{"compound": "AsSc4Te3", "space_group": "#139", "method": "PBEsol", "unit cell volume [Å³]": 374.5, "number of atoms in the cell": 16}
{"compound": "Ir2Be2Al", "space_group": "P4/mbm", "method": "r²SCAN", "unit cell volume [Å³]": 113.7, "number of formula units Z": 2}
{"compound": "Li2Mn(O2)(PO4)", "space_group": "P42/m", "method": "r2SCAN+U", "unit cell volume [Å³]": 208.2, "number of formula units Z": 2}
{"compound": "C40 Si2V", "space_group": "#180", "method": "r²SCAN", "unit cell volume [Å³]": 112.4, "number of atoms in the cell": 9, "volume per atom [Å³]": 12.49}